[r2SCAN+rVV10 shifted to the HSE06 gap] SrEuH₂I₂ (P4mm): no(589 nm) = 2.07, real part of the refractive index for E ∥ c at 589 nm = 2.06
[r2SCAN shifted to the HSE06 gap + spin-orbit coupling] Rb₆U₂Mo₄O₂₁ (P-1): 589 nm refractive index along an indicatrix axis inclined at 41° to a = 1.86, refractive index n for 589 nm light polarised at 16° to the c axis = 1.88, index of refraction at 589 nm along a principal axis tilted 50° from b = 1.89